DFT results

Task: estimate the r2SCAN result for Y4CuAg (P4/mmm).
Answer: occupation n_4d per Y atom 2.1, barycentre of the filled part of the Y 4d band referenced to the Fermi energy -1.38 eV, occupation n_3d per Cu atom 9.7, barycentre of the filled part of the Cu 3d band referenced to the Fermi energy -3.16 eV, occupation n_4d per Ag atom 9.7 and barycentre of the filled part of the Ag 4d band referenced to the Fermi energy -5.30 eV

Task: estimate the r²SCAN+U+rVV10 result for monoclinic Mn2TlSbCl8 (C2/m, #12).
Answer: occupation n_6s per Tl atom 2.0, occupied Tl 6s band center relative to the valence band maximum -2.90 eV, occupation n_6p per Tl atom 0.8, occupation n_3d per Mn atom 5.2, occupied Mn 3d band center relative to the valence band maximum -3.01 eV and occupation n_5s per Sb atom 2.0